Li4CuNCl2 [Immm, #71] by LDA → volume of the conventional unit cell (Z = 2) 234.2 Å³
RbK2B2Ta3O12 [Amm2, #38] by PBEsol → unit cell volume 529.3 Å³, number of formula units Z 2
Mg4In5Ga [P4/mmm] by PBEsol → unit cell volume 222.9 Å³, number of formula units Z 1, volume per atom 22.29 Å³
PtNi2Cu2Al5 [P4mm, #99] by vdW-DF-cx → cell volume 128.3 Å³, number of formula units Z 1
rutile-type IrO2 by LDA → unit cell volume 61.41 Å³, number of formula units Z 2
ZnMnTi2O6 [R3] by HSE06 → unit-cell volume (hexagonal axes, 30 atoms) 317.1 Å³
NaSr2Ni2N3 [I4/mmm, #139] by r²SCAN → unit cell volume 274.6 Å³, number of atoms in the cell 16, volume per atom 17.16 Å³
Cu7GaAl6O14 [R-3, #148] by HSEsol → volume of the conventional unit cell (hexagonal axes, Z = 3) 829.1 Å³